r2SCAN+rVV10 with HSE06 band edges run on HfPdSn(110)/InGaP2(112) [zincblende (110)] heterojunction finished: valence band offset of HfPdSn with respect to InGaP2 = 0.437 eV, conduction band offset of HfPdSn with respect to InGaP2 = -0.763 eV
r2SCAN+rVV10 with HSE06 band edges run on copper(I) bromide (110)/cubic gallium nitride (110) heterojunction finished: valence band offset of CuBr with respect to GaN = 1.99 eV, conduction band offset of CuBr with respect to GaN = 1.17 eV
r2SCAN+rVV10 with HSE06 band edges run on boron suboxide (01-12)/chromia(01-12) heterojunction finished: valence band offset of B6O with respect to Cr2O3 = 2.24 eV, conduction band offset of B6O with respect to Cr2O3 = 0.503 eV
r2SCAN+rVV10 with HSE06 band edges run on Bi2Se3O10(100)/Ba2ZnSb2(011) heterojunction finished: valence band offset of Bi2Se3O10 with respect to Ba2ZnSb2 = -3.58 eV, conduction band offset of Bi2Se3O10 with respect to Ba2ZnSb2 = 0.500 eV
r2SCAN+rVV10 with HSE06 band edges run on arsenic telluride (001)/Zr3GeO8(101) heterojunction finished: valence band offset of As2Te3 with respect to Zr3GeO8 = 3.08 eV, conduction band offset of As2Te3 with respect to Zr3GeO8 = -1.97 eV
r2SCAN+rVV10 with HSE06 band edges run on molybdenum trioxide (100)/lead sulfide (100) heterojunction finished: valence band offset of MoO3 with respect to PbS = -2.62 eV
r2SCAN+rVV10 with HSE06 band edges run on Imma Ca3GeO(001) on F-43m CdTe(110) finished: valence band offset of Ca3GeO with respect to CdTe = 1.60 eV, conduction band offset of Ca3GeO with respect to CdTe = 0.916 eV
r2SCAN+rVV10 with HSE06 band edges run on boron arsenide (110)/lanthanum fluorosulfide (001) heterojunction finished: valence band offset of BAs with respect to LaSF = 2.19 eV, conduction band offset of BAs with respect to LaSF = 1.59 eV
r2SCAN+rVV10 with HSE06 band edges run on KNdS2(10-14)/zinc tin arsenide (110) heterojunction (remark: 4f levels left out) finished: valence band offset of KNdS2 with respect to ZnSnAs2 = -1.21 eV, conduction band offset of KNdS2 with respect to ZnSnAs2 = 1.22 eV
r2SCAN+rVV10 with HSE06 band edges run on RbTmS2(10-11)/hexagonal molybdenum ditelluride (0001) heterojunction, lattice match 2 (remark: 4f levels left out) finished: valence band offset of RbTmS2 with respect to MoTe2 = -0.440 eV, conduction band offset of RbTmS2 with respect to MoTe2 = 1.53 eV
r2SCAN+rVV10 with HSE06 band edges run on scandium(III) telluride (001)/Ba2BiSbO6(11-20) heterojunction finished: valence band offset of Sc2Te3 with respect to Ba2BiSbO6 = 1.07 eV, conduction band offset of Sc2Te3 with respect to Ba2BiSbO6 = -1.30 eV
r2SCAN+rVV10 run on copper aluminum disulfide (110)/beryllium selenide (110) heterojunction finished: valence band offset of CuAlS2 with respect to BeSe = 0.54 eV